Task: estimate the r2SCAN result for tetragonal Rh2TiHfLi2Ge2 (P-4m2).
Answer: formation energy relative to the convex hull 0.0 meV/atom, energy of cohesion 4.87 eV per atom, calculated density 8.63 g/cm^3 and formation energy E_f calculated with spin–orbit coupling (SOC) -0.766 eV per atom